Pd6ZnBi in P4/mmm by DFT-r2SCAN -> a-axis lattice constant 4.008 angstrom, unit-cell parameter c 7.895 angstrom
triclinic C11H15N3O5 in P-1 by r2SCAN+rVV10 shifted to the HSE06 gap -> n_∞ 1.67, ε_∞ 2.80, refractive index n (λ = 589 nm) 1.70, Δn (long-wavelength limit) 0.226, double refraction for 589 nm light 0.250, Abbe no. 33
orthorhombic Ba4AgAuO6 in Cmcm, at a pressure of 20 GPa by DFT-PBEsol -> harmonic average of the effective mass of holes over crystal directions 0.545 m_0
orthorhombic ordered Zn0.75Hg0.25S0.75Te0.25 in Pmm2 by DFT (LDA) -> cell volume per atom 22.3 Å³ per atom
orthorhombic Rb2ZnH4 in Pnma, holes by HSE06 with spin–orbit coupling -> absolute Seebeck coefficient S(T = 300 K) at doping level N = 1e+18 cm⁻³ 672 uV/K, absolute Seebeck coefficient S(T = 300 K) at doping level N = 1e+19 cm⁻³ 474 uV/K, absolute Seebeck coefficient S(T = 300 K) at doping level N = 1e+20 cm⁻³ 277 uV/K, absolute Seebeck coefficient S(T = 300 K) at doping level N = 1e+21 cm⁻³ 96 uV/K
tetragonal ordered NaCdAs0.5P0.5 in P-4m2 by PET-OMAD-S (machine-learned potential) -> lowest optical phonon frequency at Γ (imaginary shown as negative) 70.31 cm⁻¹
V4GeSiC2 in P-6m2 by DFT-r2SCAN -> reflectance at 450 nm 44 %, reflectance at 550 nm 50 %, reflectance at 633 nm 54 %, reflectance at 650 nm 55 %
Hf4ZrC4 in I4/m, (001) surface, ending in Hf4ZrC4 over Hf4ZrC4 by DFT-r2SCAN -> surface energy 1.86 J/m^2